Simulation summary

compound, space group, theory, in-plane electron effective mass [mₑ], electron effective mass m_n* (density of states) [mₑ], effective density of states in the conduction band at room temperature [cm^-3], E_CB2 − E_CB1 [eV], hole eff. mass [mₑ], in-plane hole mass [mₑ]
BePH, C2/m, r²SCAN+rVV10, 0.54, 0.96, 2.4e+19, 0.45, 1.8, 1.4